With HSE, we obtain for GaAl3As3Sb (R3m) a largest normal-mode wavenumber at the simulation cell's Brillouin-zone center of 379.2 cm⁻¹.